Simulation summary

Task: estimate the r2SCAN meta-GGA result for RhRbCs2F6 (R-3, No. 148) (remark: doubtful).
Answer: cell volume V (hexagonal axes, 30 atoms) 593.5 Å³

Task: estimate the r2SCAN meta-GGA result for BeHfTe (P-3m1).
Answer: unit cell volume 125.8 Å³ and number of formula units Z 2

Q: What does r2SCAN+rVV10 give for Lu2MgHfTe6 (P-31m)?
A: The volume of the unit cell (Z = 2) is 615.0 Å³.

Q: What does r2SCAN meta-GGA give for Sn2Al3ZnCa3 (P-62m, No. 189)?
A: The unit cell volume (9 atoms) is 209.0 Å³ and the volume per atom is 23.22 Å³.

Task: estimate the DFT (PBEsol) result for CuAsS (Pmn2_1, No. 31).
Answer: unit cell volume 100.2 Å³, number of formula units Z 2 and volume per atom 16.71 Å³

Task: estimate the r2SCAN meta-GGA result for Al3MnSc4 (Pmmm, No. 47).
Answer: conventional cell volume (8 atoms) 154.6 Å³

Task: estimate the r2SCAN+D4 result for AgVO8I2 (Pccn, No. 56).
Answer: unit cell volume (192 atoms) 2615 Å³ and volume per atom 13.62 Å³

Q: What does DFT (PBEsol) give for ZrTiAu (I4mm)?
A: The unit cell volume (6 atoms) is 111.0 Å³.

Task: estimate the r2SCAN+U result for GeVF6 (R-3).
Answer: unit cell volume (hexagonal axes) 293.5 Å³ and number of atoms in the cell 24

Task: estimate the DFT (PBEsol) result for VGe2 (P6222).
Answer: volume of the conventional unit cell 128.6 Å³ and number of formula units Z 3

Q: What does SCAN+rVV10 give for potassium dititanate (K2Ti2O5) (C2/m, No. 12)?
A: The cell volume V is 276.6 Å³ and the number of atoms in the cell is 18.

Q: What does vdW-DF3-opt1 give for Y6P3TeSe2 (C2/m, No. 12)?
A: The volume of the unit cell is 566.4 Å³ and the number of atoms in the cell is 24.

Q: What does r2SCAN meta-GGA give for Ta2TiGe2 (P4/mbm, No. 127)?
A: The conventional cell volume is 162.3 Å³, the number of formula units Z is 2 and the volume per atom is 16.23 Å³.

Task: estimate the r2SCAN+rVV10 result for IrTeF7 (P2/c, No. 13).
Answer: conventional cell volume (18 atoms) 227.7 Å³

Task: estimate the N12 result for Au3Rb2CsSb2 (C2/m, No. 12).
Answer: conventional cell volume 546.7 Å³, number of atoms in the cell 16 and volume per atom 34.17 Å³

Task: estimate the r2SCAN meta-GGA result for NiAgPd2Au2 (P3m1).
Answer: unit cell volume (Z = 1) 95.37 Å³